At the r²SCAN level, Li8RhS6 (space group R-3) shows a conventional cell volume (hexagonal axes) of 691.6 Å³ and a number of atoms in the cell of 45. According to r2SCAN+rVV10, InAlTe2 (space group I4/mcm) has a conventional cell volume of 484.8 Å³ and a number of atoms in the cell of 16. At the HSE06 level, In5N4As (space group Imm2) shows a conventional cell volume (Z = 2) of 349.1 Å³ and a volume per atom of 17.45 Å³. At the r2SCAN+U level, FrCo2F6 (space group Imma) shows a conventional cell volume of 563.4 Å³ and a number of atoms in the cell of 36. At the LDA level, CdZnSSe (space group No. 156) shows a conventional cell volume of 89.92 Å³ and a number of formula units Z of 1. According to PBEsol, AgHg2InTe2Se2 (space group No. 42) has a conventional cell volume of 986.7 Å³ and a number of formula units Z of 4. According to MACE-MPA-0 (machine-learned potential), Sr2TiSnO6 (space group No. 87) has a conventional cell volume of 258.4 Å³, a number of formula units Z of 2 and a volume per atom of 12.92 Å³. According to r²SCAN, Ho5Re2O12 (space group No. 12) has a conventional cell volume of 488.3 Å³ and a number of atoms in the cell of 38.